First-principles data

L11 PtAg was studied in r²SCAN, where its mass density equals 15.65 g/cc, its average nearest-neighbour interatomic distance equals 2.792 angstrom, its unit cell dimension a equals 2.792 angstrom, its c equals 14.28 angstrom and its avg. distance from Pt to its 12 NNs equals 2.833 angstrom.

AcPdGa (P-6m2) was studied in r²SCAN, where its PDOS(EF) of actinium 6d orbitals per eV per atom of Ac equals 0.61, its PDOS(EF) of actinium 5f orbitals per eV per atom of Ac equals 0.13, its PDOS(EF) of palladium 4d orbitals per eV per atom of Pd equals 0.21, its PDOS(EF) of gallium 4s orbitals per eV per atom of Ga equals 0.044 and its PDOS(EF) of gallium 4p orbitals per eV per atom of Ga equals 0.90.

U2ZrS6 (C2/m) was studied in r2SCAN+rVV10, where its m(U) equals 1.88 μ_B and its m(Zr) equals 0.04 μ_B.

Al2GeTe (I-42d) (carriers: holes) was studied in a thermal average over PBEsol's bands (fitted to HSE06's, with spin-orbit coupling), where its hole transport effective mass m*σ from HSE06 bands equals 0.452 m_e.

Within HSE, Y2SiCrO8 (I-4) (at 6 GPa) is found to have a computed VBM–CBM gap of 2.05 eV.

Within r2SCAN+rVV10 shifted to the HSE06 gap, K2BaPaTe4 (P2/m) is found to have a computed excess of the optical onset over the energy gap of 1.05 eV, a lowest photon energy with direct absorption coefficient α_dir ≥ 10 μm⁻¹ of 3.68 eV, a direct absorption coefficient at 589 nm of 0.26 per μm and a photovoltaic efficiency limit of a 0.5 μm film from direct optical transitions of 8.4 %.

Within PET-MAD-S 1.6 (machine-learned potential), GaAlPSb (Pmm2) (+1% biaxial strain parallel to (010)) is found to have a volume per atom of 24.8 Å³/atom.

Within DFT-LDA, a two-dimensional crystal of Bi5SbS2Te7 (Cm) (number of layers: 2) is found to have a valence band maximum below the vacuum level of 5.45 eV.

Within r²SCAN, Sr2ZnO3 (Immm) is found to have a Bader volume averaged over Sr sites of 16.4 Å³, a Bader volume averaged over Zn sites of 12.2 Å³ and a Bader volume averaged over O sites of 14.8 Å³.

BaAg2Se2 (I4/mmm) was studied in GGA-PBEsol, where its lowest optical-branch frequency at the BZ center (negative for an imaginary mode) equals 53.89 cm^-1.

CaIr2 (P63/mmc) was studied in r²SCAN, where its average imaginary part of the interband relative permittivity (800–2500 nm) equals 39.

Within r²SCAN, GdMoO4Cl (C2/m) is found to have a spacing between the uppermost valence band and the next one of like spin of 0.21 eV.

Within r2SCAN+rVV10, C8H3ClN4S4 (P21/c) is found to have an E above hull of 458 meV/atom, an E_coh per atom of 4.79 eV/atom and a mass density of 1.93 g/cc.

BaSO3 (P21/m) was studied in r²SCAN, where its formation enthalpy equals -2.36 eV/atom. Measurements on BaSO3 (P21/m) find a formation enthalpy of -1182.6 kJ/mol (monoclinic, 298.15 K).

Within r2SCAN with spin–orbit coupling, conduction electrons in IrSi3P3 (P21) is found to have a thermoelectric power (TEP) at 300 K with doping of 1e+18 per cubic centimetre of -534 μV/K, a thermoelectric power (TEP) at 300 K with doping of 1e+19 per cubic centimetre of -339 μV/K, a thermoelectric power (TEP) at 300 K with doping of 1e+20 per cubic centimetre of -167 μV/K and a thermoelectric power (TEP) at 300 K with doping of 1e+21 per cubic centimetre of -57 μV/K.

Within HSE, Cs3NaNp2Se6 (C2/m) is found to have a computed Eg^dir of 2.33 eV.